First-principles data

When SnTiBr<sub>6</sub> in C2/m, monoclinic is calculated with r²SCAN+D3(BJ) (remark: doubtful), the reciprocal of the direction-averaged inverse hole effective mass is 0.297 m_e.

We ran DFT-r2SCAN on CuMgRhF<sub>6</sub> in P4<sub>2</sub>nm, tetragonal and found that its Pugh's ductility index (B/G) is 3.80, its longitudinal elastic wave velocity (v<sub>l</sub>) is 5.47 km s⁻¹, its transverse sound velocity is 2.41 km s⁻¹, its average speed of sound is 2.72 km s⁻¹, its T<sub>Debye</sub> is 356 K and its minimum lattice thermal conductivity is 1.1 W m-1 K-1.

We ran DFT-r2SCAN on LiGe<sub>3</sub>P<sub>3</sub> in Pmc2<sub>1</sub>, orthorhombic and found that its d<sub>NN</sub>(Ge–P) is 2.32 angstrom and its d<sub>NN</sub>(Li–P) is 2.75 angstrom.

When wurtz-stannite Ag<sub>2</sub>CdSnS<sub>4</sub> is calculated with DFT-r2SCAN, the average electronic dielectric constant is 6.60, the average static dielectric constant is 9.4, the mean energy ⟨ħω⟩ of the polar phonon modes is 31 meV and the mean phonon frequency is 21 meV.